Computed values

Calculations on Ba2AgGa (P4/mmm) with r²SCAN yield a Ba-site V_zz of -3.93 ×10²¹ V/m², an EFG asymmetry (Ba) of 0.34, a magnitude of e²qQ/h at the Ba site of 22.4 MHz, a frequency of the uppermost Ba NQR line of 11.4 MHz, an Ag-site V_zz of 1.24 ×10²¹ V/m² and an EFG asymmetry (Ag) of 0.00.
With r2SCAN+rVV10, we obtain for rhombohedral Ga3GeTe2 (R3m) a mass per unit volume of 5.39 g cm⁻³, an energy above the convex hull of competing phases of 76 meV atom⁻¹, an atomization energy per atom of 3.24 eV per atom and an electronic DOS g(E_F) of 0.24 per eV per atom.
Calculations on the carbon-fluorine pair (C_O–F_O) in monoclinic hafnia with HSE06 (remark: C_O–F_O(+5) may not be converged) yield a (+4/+5) level relative to the valence band maximum of 2.17 eV and a (+4/+5) level's depth below the conduction band minimum of 3.52 eV.
Calculations on a neutral scandium monovacancy (V_Sc) in CsCl-type ScCo (Sc-rich) with r²SCAN (remark: ends as Co on Sc's site beside a vacancy of Co) yield a formation energy E_f of 3.1 eV.
Calculations on orthorhombic LaPt3Al2 (Cmcm) with r²SCAN yield a unit cell dimension a of 10.24 Å, a b-axis lattice constant of 8.172 Å and a length of lattice vector c of 5.415 Å.
Calculations on tetragonal ordered Ti3ZnAl0.5In1.5 (I4mm) with r²SCAN yield an E_form of -0.3 eV per atom.
With r2SCAN+U, we obtain for CuMnAm2O6 (P21/c) a Cu magnetic moment of -0.59 μB, a Mn magnetic moment of 2.90 μB and an Am magnetic moment of 5.29 μB.
Calculations on trigonal ordered Mg0.125Cd0.875S (P3m1) with HSE06 yield a CBM effective mass of 0.19 m₀.
Calculations on hexagonal aluminum iodate (P6_3) with r²SCAN yield an E_form of -0.9 eV per atom.
Calculations on monoclinic HfTe2S6 (C2/m) with r2SCAN+rVV10 (remark: has imaginary modes; without LO-TO splitting) yield a highest-frequency Γ mode without LO–TO splitting of 320 cm⁻¹.
Calculations on K2Ce(PO4)2 (P21/c) with r²SCAN yield an elastic stiffness constant C11 of 86.8 GPa, an elastic stiffness constant C12 of 40.8 GPa, an elastic stiffness constant C13 of 27.5 GPa, an elastic stiffness constant C22 of 140 GPa, an elastic stiffness constant C23 of 27.8 GPa and an elastic stiffness constant C33 of 105 GPa.
With r2SCAN+rVV10, we obtain for tetragonal AgGa2Te4 (P-42m) a real dielectric function ε_1(633 nm) of 6.7 and an imaginary dielectric function ε_2(633 nm) of 2.9.
With r2SCAN+rVV10 with HSE06 band edges, we obtain for rhombohedral LaAlO3(11-20) deposited on antiperovskite Sr3BiN(110) a valence band lineup (film measured from the substrate) of -4.94 eV and a conduction band lineup (film measured from the substrate) of -0.426 eV.
With r²SCAN, we obtain for cubic Hf3Ag (Pm-3n) an imaginary part of the dielectric constant due to interband transitions at 3 eV of 12 and an imaginary part of the dielectric constant due to interband transitions at 5 eV of 5.7.
Calculations on cubic Ni3Cu (Pm-3m) with r²SCAN yield an E_form of 0.1 eV per atom.
With r2SCAN+rVV10, from the Fermi surface, we obtain for InGa3 (Cmcm) an average plasma frequency of 7.07 eV.
With r²SCAN, we obtain for tetragonal LaCuAsP (I4/mmm) a closest Cu–P contact distance of 2.40 Å, an As–As nearest-neighbor distance of 2.78 Å and a closest La–P contact distance of 3.05 Å.
Calculations on orthorhombic YGeSi (Cmcm) with r²SCAN yield an imaginary part of the dielectric constant due to interband transitions at 3 eV of 12 and an imaginary part of the dielectric constant due to interband transitions at 5 eV of 10.
With r²SCAN, we obtain for tetragonal Zr5AlSb2 (I4/mcm) a position of the reflectivity dip of 420 nm and a reflectivity at the dip of 38 %.
With r²SCAN, we obtain for MgCd2Hg2Se5 (Imm2) (remark: without LO-TO splitting) a highest-frequency Γ mode without LO–TO splitting of 293 cm⁻¹.
Calculations on L21 Ni2VGa (double counting: fixed, bands: r2scan, kelvin: 600) with r2SCAN+DMFT at 600 K with a fixed double counting, paramagnetic yield a calculated paramagnetic-phase band gap from dynamical mean-field theory of 0.0 eV, a DMFT mass enhancement of 1.35, a linear specific-heat coefficient γ (DMFT, per f.u.) of 7.9 mJ/(mol K²), a maximum single-axis long-lived local moment of the paramagnetic phase from DMFT of 0.27 μB and a largest DMFT instantaneous local moment m_inst along the spin quantisation axis of 1.83 μB.
With r²SCAN, we obtain for a neutral manganese monovacancy (V_Mn) in cubic CrMn2Ga (Fm-3m) (32-atom cell) a density of states N(E) averaged over approximately E_F ± 0.4 eV of 0.778 states/eV per atom, a degree of spin polarisation around E_F of -14.70 %, a net μ_spin per cell of 86.87 μB and a maximum local spin moment of 3.965 μB.
Calculations on monoclinic K4PaNp3O12 (C2/m) with r²SCAN yield a m_e* along c of 2.7 m₀, an electron effective mass perpendicular to the bc plane of 36 m₀ and an electron effective mass along [010] of 36 m₀.
With r²SCAN, we obtain for trigonal Hf2ZrC3 (P-3m1) a magnitude of e²qQ/h at the Zr site of 0.861 MHz and a frequency of the uppermost Zr NQR line of 0.258 MHz.
With HSE06 + spin-orbit coupling, we obtain for monoclinic LaCoC2 (Cc) an intrinsic conductivity per unit relaxation time (σ/τ) at T = 300 K of 0.014 ×10¹⁸ per Ω m s, an intrinsic conductivity per unit relaxation time (σ/τ) at T = 600 K of 0.66 ×10¹⁸ per Ω m s and an intrinsic conductivity per unit relaxation time (σ/τ) at T = 900 K of 2.8 ×10¹⁸ per Ω m s.
With optB88-vdW, we obtain for Cu2GaAlO4 (Pnnm) a calculated E_g (direct) of 1.620 eV.
Calculations on orthorhombic Nb2Pt3 (Immm) with r²SCAN yield a bulk modulus of 252 GPa.
Calculations on orthorhombic CsCuZrSe3 (Cmcm) with r2SCAN+rVV10 yield a m*_h,a of 0.22 m₀, a hole effective mass along c of 0.61 m₀ and a hole effective mass along b of 9.1 m₀.
Calculations on Rb2KNpSe4 (P2/m) with r2SCAN+rVV10 yield a centre of gravity of the occupied Np 5f states with respect to the top of the valence band of -1.01 eV, a number of 4p electrons per selenium atom in filled states of 4.7 and a centre of gravity of the occupied Se 4p states with respect to the top of the valence band of -1.45 eV.
With HSE06, we obtain for rhombohedral Rb2KMg3H9 (R-3m) a calculated band gap of 3.9 eV.
Calculations on p-type conduction in monoclinic SnGeS3 (P2_1/c) with HSE06 + spin-orbit coupling yield a maximum PF/τ at 300 K of 5.1 ×10¹⁰ W/(m K² s), a maximum PF/τ at 600 K of 14 ×10¹⁰ W/(m K² s) and a maximum PF/τ at 900 K of 24 ×10¹⁰ W/(m K² s).
With r2SCAN+rVV10, we obtain for monoclinic magnesium antimonide (C2/m) a m_e* along c of 0.22 m₀, an electron effective mass along [010] of 0.31 m₀ and an electron effective mass perpendicular to the bc plane of 0.35 m₀.